Simulation summary

Calculations on Bi3AsO7 (C2221) with r²SCAN shifted to the HSE06 gap + SOC yield a refractive index at long wavelengths of 2.49, an electronic permittivity of 6.20, a refractive index at 589 nm of 2.65, a birefringence at long wavelengths of 0.049, a birefringence at 589 nm of 0.052 and a Abbe number of 11.
With r²SCAN+U+rVV10 shifted to the HSE06 gap, we obtain for Fe2NaCsI8 (P-3) a refractive index at long wavelengths of 2.09, an electronic permittivity of 4.39, a refractive index at 589 nm of 2.37, a birefringence at long wavelengths of 0.013, a birefringence at 589 nm of 0.014 and an onset of direct absorption at 1 per μm of 2.42 eV.
With r²SCAN+rVV10 shifted to the HSE06 gap, we obtain for Mg4SiTe6 (Cc) a refractive index at long wavelengths of 2.56, an electronic permittivity of 6.54, a refractive index at 589 nm of 2.81, a birefringence at long wavelengths of 0.027, a birefringence at 589 nm of 0.050 and an onset of direct absorption at 1 per μm of 2.22 eV.
Calculations on PuAc2Rb3Se6 (C2/m) with r²SCAN+rVV10 shifted to the HSE06 gap yield a refractive index at long wavelengths of 2.05, an electronic permittivity of 4.22, a refractive index at 589 nm of 2.12, a birefringence at long wavelengths of 0.101, a birefringence at 589 nm of 0.121 and a Abbe number of 22.
With r²SCAN+rVV10 shifted to the HSE06 gap, we obtain for IrTlCs2Cl6 (Fm-3m) a refractive index at long wavelengths of 1.98, an electronic permittivity of 3.92, a refractive index at 589 nm of 2.06, a Abbe number of 16, an onset of direct absorption at 1 per μm of 3.30 eV and a calculated onset above band gap of 0.13 eV.
Calculations on Ba2AcPaAs4 (P2/m) with r²SCAN+rVV10 shifted to the HSE06 gap yield a refractive index at long wavelengths of 3.47, an electronic permittivity of 12.1, a refractive index at 589 nm of 3.30, a birefringence at long wavelengths of 0.232, a birefringence at 589 nm of 0.299 and an onset of direct absorption at 1 per μm of 0.85 eV.
Calculations on copper(II) selenite (P21/m) with r²SCAN+rVV10 shifted to the HSE06 gap yield a refractive index at long wavelengths of 1.94, an electronic permittivity of 3.77, a refractive index at 589 nm of 1.99, a birefringence at long wavelengths of 0.079, a birefringence at 589 nm of 0.081 and a Abbe number of 23.
With r²SCAN shifted to the HSE06 gap, we obtain for Li7N2Cl (R-3m) a refractive index at long wavelengths of 2.01, an electronic permittivity of 4.02, a refractive index at 589 nm of 2.15, a birefringence at long wavelengths of 0.050, a birefringence at 589 nm of 0.018 and an onset of direct absorption at 1 per μm of 2.71 eV.
Calculations on C20H14ClNO2 (P-1) with r²SCAN+rVV10 shifted to the HSE06 gap yield a refractive index at long wavelengths of 1.91, an electronic permittivity of 3.64, a refractive index at 589 nm of 2.03, a birefringence at long wavelengths of 0.420, a birefringence at 589 nm of 0.593 and a Abbe number of 7.6.
Calculations on GaHgCl4 (P-1) with r²SCAN+rVV10 shifted to the HSE06 gap yield a refractive index at long wavelengths of 1.91, an electronic permittivity of 3.64, a refractive index at 589 nm of 1.97, a birefringence at long wavelengths of 0.218, a birefringence at 589 nm of 0.274 and a Abbe number of 20.
Calculations on RuCrCa2O6 (C2/m) with r²SCAN+U shifted to the HSE06 gap yield a refractive index at long wavelengths of 2.61, an electronic permittivity of 6.80, a refractive index at 589 nm of 3.29, a birefringence at long wavelengths of 0.035, a birefringence at 589 nm of 0.117 and an onset of direct absorption at 1 per μm of 2.07 eV.
With r²SCAN+rVV10 shifted to the HSE06 gap, we obtain for BiAc2Rb3S6 (C2/m) a refractive index at long wavelengths of 2.25, an electronic permittivity of 5.07, a refractive index at 589 nm of 2.38, a birefringence at long wavelengths of 0.122, a birefringence at 589 nm of 0.155 and a Abbe number of 13.
With r²SCAN+rVV10 shifted to the HSE06 gap, we obtain for Ba6Te5Se (C2/m) a refractive index at long wavelengths of 2.31, an electronic permittivity of 5.33, a refractive index at 589 nm of 2.51, a birefringence at long wavelengths of 0.001, a birefringence at 589 nm of 0.002 and an onset of direct absorption at 1 per μm of 2.70 eV.
With r²SCAN shifted to the HSE06 gap, we obtain for Nb2SrBa3O9 (P-3m1) a refractive index at long wavelengths of 2.03, an electronic permittivity of 4.14, a refractive index at 589 nm of 2.08, a birefringence at long wavelengths of 0.039, a birefringence at 589 nm of 0.043 and a Abbe number of 30.
With r²SCAN shifted to the HSE06 gap, we obtain for Sc5RbS8 (C2/m) a refractive index at long wavelengths of 2.44, an electronic permittivity of 5.97, a refractive index at 589 nm of 2.63, a birefringence at long wavelengths of 0.116, a birefringence at 589 nm of 0.158 and an onset of direct absorption at 1 per μm of 3.06 eV.
Calculations on Fr2LiGdI6 (Fm-3m) with r²SCAN+rVV10 shifted to the HSE06 gap yield a refractive index at long wavelengths of 1.92, an electronic permittivity of 3.67, a refractive index at 589 nm of 1.97, a Abbe number of 24, an onset of direct absorption at 1 per μm of 3.88 eV and a calculated onset above band gap of 0.07 eV.
Calculations on InCs2Br5 (I4mm) with r²SCAN+rVV10 shifted to the HSE06 gap yield a refractive index at long wavelengths of 1.76, an electronic permittivity of 3.08, a refractive index at 589 nm of 1.80, a birefringence at long wavelengths of 0.049, a birefringence at 589 nm of 0.059 and a Abbe number of 25.
Calculations on V2Be2O7 (C2/c) with r²SCAN shifted to the HSE06 gap yield a refractive index at long wavelengths of 2.03, an electronic permittivity of 4.11, a refractive index at 589 nm of 2.09, a birefringence at long wavelengths of 0.052, a birefringence at 589 nm of 0.060 and a Abbe number of 21.
With r²SCAN+U shifted to the HSE06 gap, we obtain for In2CrVO6 (R3) a refractive index at long wavelengths of 2.14, an electronic permittivity of 4.56, a refractive index at 589 nm of 2.21, a birefringence at long wavelengths of 0.048, a birefringence at 589 nm of 0.054 and an onset of direct absorption at 1 per μm of 2.84 eV.
Calculations on BaTl2P4O12 (I-4) with r²SCAN shifted to the HSE06 gap + SOC yield a refractive index at long wavelengths of 1.70, an electronic permittivity of 2.90, a refractive index at 589 nm of 1.73, a birefringence at long wavelengths of 0.031, a birefringence at 589 nm of 0.036 and a Abbe number of 40.
Calculations on Zn2MnWO6 (R3) with r²SCAN+U shifted to the HSE06 gap yield a refractive index at long wavelengths of 2.23, an electronic permittivity of 4.98, a refractive index at 589 nm of 2.35, a birefringence at long wavelengths of 0.050, a birefringence at 589 nm of 0.058 and a Abbe number of 12.
With r²SCAN shifted to the HSE06 gap, we obtain for monoclinic samaria a refractive index at long wavelengths of 2.00, an electronic permittivity of 3.99, a refractive index at 589 nm of 2.03, a birefringence at long wavelengths of 0.043, a birefringence at 589 nm of 0.046 and a Abbe number of 42.
With r²SCAN+rVV10 shifted to the HSE06 gap, we obtain for Cs2KGaP2 (Ibam) a refractive index at long wavelengths of 2.53, an electronic permittivity of 6.39, a refractive index at 589 nm of 3.05, a birefringence at long wavelengths of 0.123, a birefringence at 589 nm of 0.222 and an onset of direct absorption at 1 per μm of 2.06 eV.
With r²SCAN+U shifted to the HSE06 gap, we obtain for CaV(AsO4)2 (C2/m) a refractive index at long wavelengths of 1.90, an electronic permittivity of 3.62, a refractive index at 589 nm of 1.96, a birefringence at long wavelengths of 0.105, a birefringence at 589 nm of 0.123 and a Abbe number of 22.
Calculations on Zn2NaCsP2 (P-3m1) with r²SCAN shifted to the HSE06 gap yield a refractive index at long wavelengths of 2.72, an electronic permittivity of 7.40, a refractive index at 589 nm of 3.22, a birefringence at long wavelengths of 0.465, a birefringence at 589 nm of 0.755 and an onset of direct absorption at 1 per μm of 1.72 eV.
Experiment gives Na2CrO4(H2O)4 (phase not stated) a refractive index of 1.321 (at 589 nm, least principal value). Calculations on Na2CrO4·4H2O (P21/c) with r²SCAN shifted to the HSE06 gap yield a refractive index at long wavelengths of 1.64, an electronic permittivity of 2.69, a refractive index at 589 nm of 1.68, a birefringence at long wavelengths of 0.035, a birefringence at 589 nm of 0.036 and a Abbe number of 22.
Calculations on YbP5O14 (C2/c) with r²SCAN shifted to the HSE06 gap yield a refractive index at long wavelengths of 1.54, an electronic permittivity of 2.36, a refractive index at 589 nm of 1.54, a birefringence at long wavelengths of 0.026, a birefringence at 589 nm of 0.027 and a Abbe number of 110.
With r²SCAN shifted to the HSE06 gap, we obtain for wurtzite beryllium sulphide (P63mc) a refractive index at long wavelengths of 2.22, an electronic permittivity of 4.93, a refractive index at 589 nm of 2.27, a birefringence at long wavelengths of 0.020, a birefringence at 589 nm of 0.023 and a Abbe number of 33.
With r²SCAN+U+rVV10 shifted to the HSE06 gap, we obtain for InCoTlCl6 (C2) a refractive index at long wavelengths of 1.84, an electronic permittivity of 3.38, a refractive index at 589 nm of 1.88, a birefringence at long wavelengths of 0.010, a birefringence at 589 nm of 0.011 and a Abbe number of 29.
With r²SCAN shifted to the HSE06 gap, we obtain for Ir3LaBa4O12 (C2/m) a refractive index at long wavelengths of 2.88, an electronic permittivity of 8.30, a refractive index at 589 nm of 2.36, a birefringence at long wavelengths of 0.710, a birefringence at 589 nm of 2.335 and an onset of direct absorption at 1 per μm of 1.35 eV.
Calculations on AmKO4 (C2/c) with r²SCAN shifted to the HSE06 gap yield a refractive index at long wavelengths of 2.46, an electronic permittivity of 6.06, a refractive index at 589 nm of 2.77, a birefringence at long wavelengths of 0.371, a birefringence at 589 nm of 0.633 and an onset of direct absorption at 1 per μm of 1.43 eV.
Calculations on copper metavanadate (C2/c) with r²SCAN shifted to the HSE06 gap yield a refractive index at long wavelengths of 2.10, an electronic permittivity of 4.40, a refractive index at 589 nm of 2.17, a birefringence at long wavelengths of 0.184, a birefringence at 589 nm of 0.205 and a Abbe number of 22.